Calculated properties

ordered RuAs0.5P1.5 (space group #6), 99Ru Mössbauer spectrum by DFT-r2SCAN => mean isomer shift δ with respect to metallic ruthenium -0.28 mm/s